Computed values

We ran HSE on W on Ge's site in amorphous GeO2 (remark: this method missed its lab check; a learned potential made the glass) and found that its standard deviation over sites of the vertical charge transition level above the VBM, charge +2 to +1 is 0.17 eV, its standard deviation over sites of the vertical charge transition level above the VBM, charge +1 to +2 is 0.26 eV, its standard deviation over sites of the vertical charge transition level above the VBM, charge 0 to +1 is 0.32 eV and its standard deviation over sites of the vertical charge transition level above the VBM, charge -1 to 0 is 0.45 eV.